Simulation summary

PET-OMat-S (machine-learned potential) run on AuPd2CoSn2 (space group P3m1) finished: bulk modulus K = 123 GPa
hybrid DFT (HSE06) run on cubic Re₃Si (space group Fm3̄m) finished: bulk modulus K = 351 GPa
DFT (r2SCAN) run on hexagonal Re₅B₇ (space group P6̄m2), without spin polarization finished: bulk modulus K = 360 GPa
PET-OMAD-S (machine-learned potential) run on NbW3 (space group P4/mmm) finished: bulk modulus K = 258 GPa